Calculated properties

| Compound | Space group | System | Theory | Result |
|---|---|---|---|---|
| YWN3 | R3c, rhombohedral | P = 10 GPa | DFT (r2SCAN) | lowest zone-center optical phonon frequency (negative if imaginary) 113.1 cm⁻¹; mean clamped-ion dielectric constant 11.60; zero-frequency electronic refractive index (directional average) 3.406 |
| CuNi2Te4 | Fd-3m | - | DFT (r2SCAN) | K0 75 GPa |
| In2B2PSb3 | P3m1, trigonal | - | DFT (PBEsol) | lowest zone-center optical phonon frequency (negative if imaginary) 26.01 cm⁻¹ |
| (0001) Pr2Co2I surface | P63/mmc, hexagonal | terminated by half a layer of I, with Pr beneath | r²SCAN+rVV10 | surface formation energy 0.56 J/m2 |